| crystal | symmetry | system | method | remark | result |
|---|---|---|---|---|---|
| alpha-PbO2-type magnesium fluoride | - | Mg self-interstitial, growth conditions most conducive to defect formation | r2SCAN with HSE06 band edges | further charges may be stable | formation energy for EF in the middle of the band gap -1.74 eV |
| AgIn2PSe2 | I-4m2 | -0.5% biaxial strain in the (001) plane | hybrid DFT (HSE06) | - | out-of-plane strain normal to (001) 0.618 % |
| CoBaTeO₆ | C2, monoclinic | - | r2SCAN+U | without LO-TO splitting | maximum zone-center phonon frequency (no LO-TO splitting) 703 cm⁻¹ |
| MoAs₄ | C2/c, monoclinic | - | DFT (r2SCAN) | - | Fermi-level density of states 0.14 per eV per atom |
| Zn₂Rh₄CoHf | P4/mmm, tetragonal | - | DFT (r2SCAN) | - | free-carrier plasma frequency 2.03 eV; Fermi velocity vF (rms) 1.76 ×10⁵ m/s; ρ0λ product 27.6 ×10⁻¹⁶ Ω m²; lowest free-carrier plasma energy 1.71 eV; maximum plasma frequency 2.17 eV; resistivity–mean free path product along the best axis 24.4 ×10⁻¹⁶ Ω m² |
| PtCdIn | P4/nmm | - | vdW-DF-cx | - | near-Fermi-level density of states (DOS, window half-width ≈ 0.2 eV) 0.430 states/eV per atom |
| Ba2Pt6GeSi | C2/m | - | DFT (r2SCAN) | - | elastic tensor component C46 -11.1 GPa |
| BaSrZn2O2Se2 | P3m1 | O vacancy, site 1c at 2/3 1/3 0.45 | r2SCAN with HSE06 band edges | further charges may be stable | zero-phonon line for electron capture in charge state +2 1.72 eV; Franck–Condon relaxation energy on electron trapping by the +2 charge state 0.91 eV; average phonon energy for electron capture in charge state +2 16 meV; Huang–Rhys factor (lower bound) for electron capture in the +2 charge state 57.2; classical electron capture barrier ΔEb (initial charge +2) 0.18 eV; vertical emission energy for radiative electron capture by the +2 state 0.81 eV |
| NiV | Pmma, orthorhombic | - | DFT (r2SCAN) | - | L* (CIELAB colour) 82; CIELAB a* (+ red, − green) -1; CIELAB b* 1; chroma in the CIE L*a*b* colour space 1 |
| La3Ag4Au2 | C2/m | - | DFT (r2SCAN) | - | shear modulus μ 15.9 GPa; modulus of elasticity 44.1 GPa; Poisson's ratio σ 0.39; crystallographic density Dx 9.36 g cm⁻³; bulk modulus under hydrostatic loading 57.6 GPa; universal anisotropy index (5G_V/GR + KV/KR − 6) 0.89 |
| Cd4TeSeS2 | I-42m | - | r2SCAN+rVV10 | - | closest Cd–S contact distance 2.56 Å; closest Cd–Se contact distance 2.63 Å; closest Cd–Te contact distance 2.78 Å |
| RhTeCl | C2/m | - | HSE06 with spin–orbit coupling | - | undoped Seebeck coefficient at 900 K in the density-of-states scattering model -593 uV/K |
| La3Pd2PtSn3 | P-62m | - | DFT (r2SCAN) | metallic, and in good metals electrons carry most of the heat | B/G 2.09; speed of longitudinal sound waves 4.08 km s⁻¹; transverse speed of sound 2.20 km s⁻¹; vm 2.46 km s⁻¹; Debye temp. 254 K; minimum lattice contribution to the thermal conductivity 0.57 W/(m K) |
| monoclinic Bi₂Se₃O₁₀(100) with an orthorhombic SrCaSi(001) overlayer | - | - | r2SCAN+rVV10 | - | work of interfacial separation 0.912 J/m^2; closest atomic contact across the interface 2.33 Å; interface dipole potential -2.16 eV |
| Pt3Pb2S2 | R-3m | - | DFT (r2SCAN) | - | formation energy -0.4 eV per atom |
| HfVSb | I4/mmm | - | DFT (r2SCAN) | - | mean atoms-in-molecules (AIM) basin volume for Hf 16.5 Å³; mean atoms-in-molecules (AIM) basin volume for V 13.4 Å³; mean atoms-in-molecules (AIM) basin volume for Sb 28.0 Å³ |
| GaZn₄Cu₃ | Pmma, orthorhombic | - | DFT (r2SCAN) | - | average QTAIM charge of Cu -0.15 e; average QTAIM charge of Zn 0.12 e; average QTAIM charge of Ga -0.02 e |
| B2 MnNi | Pm3̄m, cubic | [001] axis strained uniaxially by +3% | BLYP | - | lowest zone-center optical phonon frequency (negative if imaginary) 204.6 cm⁻¹ |
| Zr6TiNb | I4/mmm | - | DFT (r2SCAN) | - | Zr 4d projected DOS at the Fermi level (states/eV per Zr atom) 1.22; Ti 3d projected DOS at the Fermi level (states/eV per Ti atom) 1.04; Nb 4d projected DOS at the Fermi level (states/eV per Nb atom) 1.15 |
| MnBaSbF | P4/nmm, tetragonal | (102) face, MnF-terminated, with Sb beneath, from the bulk band edges | hybrid DFT (HSE06) | - | CBM depth below vacuum 2.4 eV |
| LaAuSi2 | R-3m | - | DFT-PBEsol | - | electron-phonon resistivity at 300 K 43 μΩ-cm |
| CsZnVCl6 | C2 | - | r2SCAN+U+rVV10 | - | magnitude of CQ(Zn) 3.19 MHz; highest nuclear quadrupole resonance frequency of zinc 0.953 MHz; principal EFG component Vzz at the V site 6.64 ×10²¹ V/m²; vanadium electric field gradient (EFG) asymmetry parameter 0.88; magnitude of CQ(V) 8.34 MHz; highest nuclear quadrupole resonance frequency of vanadium 1.64 MHz |
| CuCaO₂ | Cmcm, orthorhombic | at 600 kelvin | DFT (r2SCAN) | - | median vg of heat-carrying phonons along the κ_max direction 3.6 km s⁻¹; median lifetime of heat-carrying phonons along the direction of highest thermal conductivity 1.7 ps |
| MgCdSn2As4 | I-4 | Li on Mg's site | DD-RSH-CAM | - | (0/1−) thermodynamic transition level above the valence band edge 0.02 eV; (0/1−) thermodynamic transition level below the conduction band edge 0.93 eV |
| bilayer with LaOI on top of ZrSeS | - | - | r2SCAN+rVV10 with HSE06 band edges | - | CBO (LaOI relative to ZrSeS) 2.39 eV |
| HgCaO₂ | C2/m, monoclinic | - | r2SCAN+rVV10 | - | compression modulus 53 GPa |
| AlMg₂SrBaLiN₄ | P2₁/m, monoclinic | - | DFT (r2SCAN) | - | volume 14 A^3/atom |
| YLa₃Sb₂ | Immm, orthorhombic | - | r2SCAN+rVV10 | - | calculated Eg (with SOC) 0.00 eV |
| CuTlF₂ | P2₁/m, monoclinic | - | r2SCAN+rVV10 | - | effective electron mass at 10° to the [101̄] direction 0.54 m0; electron effective mass along the b axis 1.5 m0; effective electron mass at 9° to the [101] direction 2.0 m0 |
| AgLuSe₂ | P3̄m1, trigonal | - | DFT (r2SCAN) | - | principal EFG component Vzz at the Ag site 0.22 ×10²¹ V/m²; silver electric field gradient (EFG) asymmetry parameter 0.00; principal EFG component Vzz at the Lu site -0.82 ×10²¹ V/m²; lutetium electric field gradient (EFG) asymmetry parameter 0.00; magnitude of CQ(Lu) 69.1 MHz; highest nuclear quadrupole resonance frequency of lutetium 14.8 MHz |
| Zr₃SrO₄F₆ | Fm3̄m, cubic | - | DFT (r2SCAN) | - | formation energy -4.0 eV per atom |
| Ag3Ge | Pm-3m | - | LDA (VWN) | - | near-Fermi-level density of states (DOS, window half-width ≈ 0.2 eV) 0.334 states/eV per atom; ⟨vF⟩ 9.985 10⁵ m/s |